According to r2SCAN+rVV10, Cs2Pd3S4 (Fmmm) has a vibrational entropy (50 K) of 54.9 J/(mol K), a vibrational entropy (100 K) of 128.7 J/(mol K), a vibrational entropy (200 K) of 243.9 J/(mol K), a vibrational entropy (298 K) of 323.1 J/(mol K), a vibrational entropy (600 K) of 473.4 J/(mol K) and a vibrational entropy (1000 K) of 586.8 J/(mol K).

At the r2SCAN level, triclinic Ac2BiIrO8 (P-1, #2) shows a vibrational entropy (50 K) of 31 J/(mol K), a vibrational entropy (100 K) of 88 J/(mol K), a vibrational entropy (200 K) of 194 J/(mol K), a vibrational entropy (298 K) of 282 J/(mol K), a vibrational entropy (600 K) of 467 J/(mol K) and a vibrational entropy (1000 K) of 613 J/(mol K).

According to r2SCAN, rhombohedral BBrN2Sr2 (R-3m, #166) has a vibrational entropy (50 K) of 22.8 J/(mol K), a vibrational entropy (100 K) of 62.4 J/(mol K), a vibrational entropy (200 K) of 124.8 J/(mol K), a vibrational entropy (298 K) of 169.8 J/(mol K), a vibrational entropy (600 K) of 258.6 J/(mol K) and a vibrational entropy (1000 K) of 330.0 J/(mol K).

According to r2SCAN, orthorhombic Be2H2PRb (Cmcm, #63) has a vibrational entropy (50 K) of 15.0 J/(mol K), a vibrational entropy (100 K) of 37.8 J/(mol K), a vibrational entropy (200 K) of 74.4 J/(mol K), a vibrational entropy (298 K) of 105.6 J/(mol K), a vibrational entropy (600 K) of 178.8 J/(mol K) and a vibrational entropy (1000 K) of 244.8 J/(mol K).

According to r2SCAN+U+rVV10, hexagonal Br9Cs3V2 (P6_3/mmc, #194) has a vibrational entropy (50 K) of 140 J/(mol K), a vibrational entropy (100 K) of 307 J/(mol K), a vibrational entropy (200 K) of 518 J/(mol K), a vibrational entropy (298 K) of 651 J/(mol K), a vibrational entropy (600 K) of 892 J/(mol K) and a vibrational entropy (1000 K) of 1068 J/(mol K).

According to r2SCAN, tetragonal La4N5Y (I4, #79) has a vibrational entropy (50 K) of 26 J/(mol K), a vibrational entropy (100 K) of 89 J/(mol K), a vibrational entropy (200 K) of 202 J/(mol K), a vibrational entropy (298 K) of 286 J/(mol K), a vibrational entropy (600 K) of 450 J/(mol K) and a vibrational entropy (1000 K) of 575 J/(mol K).

At the r2SCAN+rVV10 level, orthorhombic Cl4Cs2Cu (Pnma, #62) shows a vibrational entropy (50 K) of 72.1 J/(mol K), a vibrational entropy (100 K) of 151.2 J/(mol K), a vibrational entropy (200 K) of 254.8 J/(mol K), a vibrational entropy (298 K) of 319.9 J/(mol K), a vibrational entropy (600 K) of 439.6 J/(mol K) and a vibrational entropy (1000 K) of 528.5 J/(mol K).

At the r2SCAN level, NaInW2O8 (P2/c) shows a vibrational entropy (50 K) of 18 J/(mol K), a vibrational entropy (100 K) of 62 J/(mol K), a vibrational entropy (200 K) of 158 J/(mol K), a vibrational entropy (298 K) of 239 J/(mol K), a vibrational entropy (600 K) of 415 J/(mol K) and a vibrational entropy (1000 K) of 559 J/(mol K).